InN (indium nitride) (space group #194) | PBE | unit cell volume 53.78 Å³ | number of formula units Z 2
N-phase sodium niobate | PBEsol | unit cell volume (hexagonal axes, Z = 6) 357.6 Å³ | volume per atom 11.92 Å³
B1 hafnium carbide | RPBE | unit cell volume 102.0 Å³ | number of formula units Z 4
Li2GaMoF8 (lithium gallium molybdenum fluoride) (space group #65) | r²SCAN+U | unit cell volume 268.3 Å³ | number of atoms in the cell 24
Bi2Sb4Se3Te6 (space group C2/m) | PET-OMat-S+D3(BJ) (machine-learned potential) | unit cell volume (Z = 2) 920.2 Å³ | volume per atom 30.67 Å³
MgSc2HfO6 (magnesium scandium hafnium oxide) (space group #148) | MACE-MPA-0 (machine-learned potential) | unit cell volume (hexagonal axes, 30 atoms) 374.2 Å³
Gd4Ni3C5 (gadolinium nickel carbide) (space group #12) | r2SCAN | unit cell volume (Z = 2) 359.5 Å³
Zn2STe (space group #160) | Stillinger-Weber (force field) | unit cell volume (hexagonal axes) 291.3 Å³ | number of formula units Z 3
2H-SnS2 (space group P-3m1) | PBE+D3 | unit cell volume (Z = 1) 69.48 Å³
Gd2SnO5 (gadolinium tin oxide) (space group #8) | r²SCAN+rVV10 | unit cell volume (Z = 16) 1713 Å³
NbZrP (niobium zirconium phosphide) (space group #62) | SevenNet-l3i5 (machine-learned potential) | unit cell volume 212.6 Å³ | number of atoms in the cell 12
LiCuSiS3 (space group #136) | r²SCAN+rVV10 | unit cell volume 482.4 Å³ | number of formula units Z 4
ZrSiS4 (space group I41/amd) | r2SCAN | unit cell volume 509.6 Å³ | number of formula units Z 4
Li3V3S5Se (space group Cm) | PET-OMAD-S (machine-learned potential) | unit cell volume (24 atoms) 349.6 Å³
Ge2SiC (space group #160) | rev-vdW-DF2 | unit cell volume (hexagonal axes) 235.4 Å³ | number of formula units Z 3
K2PdC2 (potassium palladium carbide) (space group #164) | LDA | unit cell volume (Z = 1) 110.5 Å³